Computed values

Task: estimate the the learned potential PET-MAD, at its own relaxed structure and not DFT's result for the Pd-Pt-Ag-Cd compound PdPtAg$_{2}$Cd$_{4}$ (space group #123).
Answer: volume V after geometry optimisation with a machine-learned force field 17.77 Å³/atom, ML-potential energy of formation for structures optimised with the same potential -0.256 eV/atom and MLIP energy above competing phases (MLIP-relaxed structures) 23 meV atom⁻¹

Q: What does the learned potential PET-MAD, at its own relaxed structure and not DFT's give for Pb$_{2}$PO$_{4}$I (space group #7)?
A: The volume V after geometry optimisation with a machine-learned force field is 19.30 Å³/atom, the ML-potential energy of formation for structures optimised with the same potential is -1.789 eV/atom and the MLIP energy above competing phases (MLIP-relaxed structures) is 54 meV atom⁻¹.